Calculated properties

When La8MgAg2 [C2/m] is calculated with r2SCAN, the interband ε$_{2}$ at 3 eV is 8.3 and the interband ε$_{2}$ at 5 eV is 3.7. When tetragonal PrCoGe$_{3}$ [I4mm, no. 107] is calculated with r2SCAN, the interband ε$_{2}$ at 3 eV is 16 and the interband ε$_{2}$ at 5 eV is 11. We ran r2SCAN on tetragonal Ag$_{5}$Zn$_{4}$Sn [P4/mmm, no. 123] and found that its interband ε$_{2}$ at 0.5 eV is 110, its interband ε$_{2}$ at 0.75 eV is 86, its interband ε$_{2}$ at 1 eV is 30, its interband ε$_{2}$ at 1.25 eV is 19, its interband ε$_{2}$ at 1.5 eV is 16 and its interband ε$_{2}$ at 2 eV is 11. We ran r2SCAN on rhombohedral SrAu$_{2}$Ga [R-3m, no. 166] and found that its interband ε$_{2}$ at 0.5 eV is 29, its interband ε$_{2}$ at 0.75 eV is 14, its interband ε$_{2}$ at 1 eV is 12, its interband ε$_{2}$ at 1.25 eV is 8.6, its interband ε$_{2}$ at 1.5 eV is 6.9 and its interband ε$_{2}$ at 2 eV is 6.7.